We ran r2SCAN+rVV10 on Sc3RhO6 [R-3] and found that its unit-cell volume (hexagonal axes, 60 atoms) is 691.2 Å³ and its volume per atom is 11.52 Å³.

When GeSi7C2 [R3m] is calculated with hybrid DFT (HSE06), the cell volume (hexagonal axes) is 489.0 Å³ and the number of formula units Z is 3.

We ran DFT (r2SCAN) on CuIn2AsS2 [I-4m2] and found that its cell volume V (Z = 2) is 282.5 Å³.

When InCdAsS [R3m] is calculated with hybrid DFT (HSE06), the unit cell volume (hexagonal axes, 12 atoms) is 324.6 Å³.

We ran OFR2 on C14 TiCr2 [P63/mmc] and found that its cell volume is 157.2 Å³ and its number of atoms in the cell is 12.

We ran DFT-LDA on HgCu2Sc3 [P4/mmm] and found that its cell volume V is 104.2 Å³ and its number of formula units Z is 1.

We ran PET-OMAD-S (machine-learned potential) on AlGa3P2As2 [Cm] and found that its unit cell volume is 343.2 Å³ and its number of atoms in the cell is 16.

We ran DFT (r2SCAN) on Zr6TeSe5 [P-62m] and found that its unit cell volume is 248.3 Å³ and its number of atoms in the cell is 12.